According to DFT (r2SCAN), AgCuV2O6 (space group C2/c) has an electron density of states mass of 3.9 m_e, an effective density of conduction states at 300 K of 2e+20 per cm³, a distance to the next conduction band of 0.07 eV, a hole mass of 12 m_e, a hole density of states mass of 13 m_e and an effective density of valence states at 300 K of 1.2e+21 per cm³.
According to r2SCAN+U+rVV10, Tl2GaVCl6 (space group P-1) has an electron density of states mass of 4.8 m_e, an effective density of conduction states at 300 K of 2.7e+20 per cm³, a distance to the next conduction band of its spin of 1.15 eV, a hole mass of 2.1 m_e, a hole density of states mass of 3.4 m_e and an effective density of valence states at 300 K of 1.6e+20 per cm³.
According to r2SCAN+rVV10, CsAuI₂Br₂ (space group P2₁/c) has an electron density of states mass of 2.8 m_e, an effective density of conduction states at 300 K of 1.2e+20 per cm³, a distance to the next conduction band of 0.00 eV, a hole mass of 1.3 m_e, a hole density of states mass of 5.6 m_e and an effective density of valence states at 300 K of 3.4e+20 per cm³.
According to DFT (r2SCAN), Sr₂MnS₃ (space group Pnma) has an electron density of states mass of 0.77 m_e, an effective density of conduction states at 300 K of 1.7e+19 per cm³, a distance to the next conduction band of its spin of 0.06 eV, a hole mass of 5.6 m_e, a hole density of states mass of 3.9 m_e and an effective density of valence states at 300 K of 1.9e+20 per cm³.
According to r2SCAN+rVV10, C₃H₉Al₃NO₁₄P₃ (space group Cc) has an electron density of states mass of 9.8 m_e, an effective density of conduction states at 300 K of 7.7e+20 per cm³, a distance to the next conduction band of 0.00 eV, a hole mass of 20 m_e, a hole density of states mass of 12 m_e and an effective density of valence states at 300 K of 1e+21 per cm³.
At the DFT (r2SCAN) level, TbTmCu₂O₂Se₂ (space group P4mm) shows an electron density of states mass of 0.26 m_e, an effective density of conduction states at 300 K of 3.4e+18 per cm³, a distance to the next conduction band of 0.62 eV, a hole mass of 0.82 m_e, a hole density of states mass of 2.5 m_e and an effective density of valence states at 300 K of 1e+20 per cm³.
At the r2SCAN+rVV10 level, SrYMnSe₄ (space group P2₁/m) shows an electron density of states mass of 2.3 m_e, an effective density of conduction states at 300 K of 9e+19 per cm³, a distance to the next conduction band of its spin of 0.00 eV, a hole mass of 0.35 m_e, a hole density of states mass of 3.2 m_e and an effective density of valence states at 300 K of 1.5e+20 per cm³.
According to r2SCAN+rVV10, CdIn₂SiAs₄ (space group I-42m) has an electron density of states mass of 0.051 m_e, an effective density of conduction states at 300 K of 2.9e+17 per cm³, a distance to the next conduction band of 0.99 eV, a hole mass of 0.48 m_e, a hole density of states mass of 0.94 m_e and an effective density of valence states at 300 K of 2.3e+19 per cm³.
According to DFT (r2SCAN), MgMnCr₄Se₈ (space group F-43m) has an electron density of states mass of 0.85 m_e, an effective density of conduction states at 300 K of 2e+19 per cm³, a distance to the next conduction band of its spin of 0.08 eV, a distance to the conduction bottom of the other spin of 0.65 eV, a hole mass of 2.4 m_e and a hole density of states mass of 3.5 m_e.
At the DFT (r2SCAN) level, Sn₃SbF₉ (space group Pbcm) shows an electron density of states mass of 1.1 m_e, an effective density of conduction states at 300 K of 2.7e+19 per cm³, a distance to the next conduction band of 0.10 eV, a hole mass of 1.6 m_e, a hole density of states mass of 1.8 m_e and an effective density of valence states at 300 K of 6.1e+19 per cm³.
At the r2SCAN+rVV10 level, Rb₄Y₃NpS₈ (space group R-3m) shows an electron density of states mass of 0.55 m_e, an effective density of conduction states at 300 K of 1e+19 per cm³, a distance to the next conduction band of its spin of 0.02 eV, a distance to the conduction bottom of the other spin of 0.14 eV, a hole mass of 2.2 m_e and a hole density of states mass of 2.7 m_e.
According to r2SCAN+rVV10, C₇H₁₇NO₂Si (space group P2₁) has an electron density of states mass of 4.0 m_e, an effective density of conduction states at 300 K of 2e+20 per cm³, a distance to the next conduction band of 0.01 eV, a hole mass of 19 m_e, a hole density of states mass of 12 m_e and an effective density of valence states at 300 K of 1e+21 per cm³.